r2SCAN meta-GGA predicts that orthorhombic Ca<sub>3</sub>LaSe<sub>4</sub> [Cmmm, #65] (under uniaxial strain of -2.25% in the [010] direction) has a volume of 26.3 Å³/atom.
DFT (PBEsol) gives tetragonal Fe<sub>6</sub>ZnGe [P4/mmm, #123] an energy of formation of -0.07 eV/atom.
r2SCAN meta-GGA gives tetragonal La<sub>2</sub>ScPd<sub>4</sub>Ga<sub>3</sub> [P-4m2, #115] a mean Bader basin volume (La) of 22.6 Å³, a mean Bader basin volume (Sc) of 12.1 Å³, a mean Bader basin volume (Pd) of 23.1 Å³ and a mean Bader basin volume (Ga) of 17.5 Å³.
r2SCAN+D3 predicts that monoclinic Nb<sub>3</sub>Se<sub>5</sub>Cl<sub>7</sub> [P2<sub>1</sub>/m, #11] has an energy of formation of -1.22 eV/atom.
r2SCAN meta-GGA gives tetragonal Ti<sub>3</sub>NiGa<sub>2</sub> [P4/mmm, #123] a colour CIELAB (L*) of 76, a colour CIELAB (a*) of -1, a colour CIELAB (b*) of -1 and a colour CIELAB (C*) of 1.
r2SCAN+rVV10 predicts that triclinic C<sub>11</sub>H<sub>17</sub>FN<sub>8</sub>O<sub>3</sub> [P-1, #2] has a nearest neighbours (H–N) of 1.01 Å, a nearest neighbours (C–H) of 1.08 Å, a nearest neighbours (C–O) of 1.24 Å, a nearest neighbours (C–N) of 1.32 Å, a nearest neighbours (C–C) of 1.35 Å and a nearest neighbours (C–F) of 1.35 Å.
r2SCAN meta-GGA predicts that orthorhombic YNi<sub>2</sub>In<sub>3</sub> [Cmcm, #63] has a field gradient Vzz (Y) of -8.58 ×10²¹ V/m², a field gradient's asymmetry (Y) of 0.43, a field gradient Vzz (Ni) of -1.87 ×10²¹ V/m², a field gradient's asymmetry (Ni) of 0.64, a quadrupole coupling size (Ni) of 7.32 MHz and a highest NQR line (Ni) of 3.90 MHz.
MACE-MPA-0 (machine-learned potential) gives tetragonal KLaSn<sub>2</sub>O<sub>6</sub> [I-42m, #121] (biaxially strained by -2% in the (001) plane) a volume of 13.3 Å³/atom.
r2SCAN meta-GGA gives monoclinic InPS [P2<sub>1</sub>/m, #11] a lowest optical phonon at the zone centre (negative if imaginary) of 40.80 cm⁻¹.
r2SCAN with HSE06 band edges predicts that O vacancy in tetragonal SrHfO3 [I4/mcm] (site 4a at 0 0 0.25, in the growth that favours it most) (remark: further charges may be stable; The perfect crystal gains by a distortion that a defect or a carrier set off in another calculation, so it is probably unstable at 0 K, and these numbers are for the undistorted form) has a formation energy with Fermi level in mid gap of -1.02 eV.
r2SCAN meta-GGA gives N in place of Si at the interface of CoSi2(110) on Si(110) (1.59×10¹⁴ per cm²) (remark: another sort of site lies lower; the contact is strongly strained; a lone dopant may differ; an idealized interface; this method failed its lab check) a segregation energy (from the interior of Si) of -0.91 eV, a segregation energy (from the interior of CoSi2) of -2.82 eV and a partition energy (inside CoSi2 less inside Si) of 1.90 eV.
r2SCAN+SOC gives TaFe4In [F-43m] a spin magnetisation of 1.14 T.